melt-quenched amorphous Ge12Si31Te57 (at.%) by r²SCAN with HSE06's shift (remark: a learned potential made the glass) -> refractive index at a wavelength of 1550 nm 3.209
tetragonal Y2PtO2 [I4/mmm, #139] by SevenNet-l3i5 (machine-learned potential) -> Voigt–Reuss–Hill shear modulus 20.13 GPa, E_Hill 55.38 GPa, C11 144.6 GPa, C12 78.49 GPa, C13 40.20 GPa, C33 93.39 GPa
BaAgCuF6 [P312] by r²SCAN shifted to the HSE06 gap -> zero-frequency electronic refractive index 1.95, high-frequency dielectric constant ε∞ 3.79, long-wavelength birefringence 0.464, birefringence (λ = 589 nm) 1.218, direct absorption onset at α = 1 μm⁻¹ 1.46 eV
ReNi7 [Fm-3m] by MS-PBEl -> calculated bandgap 0.00 eV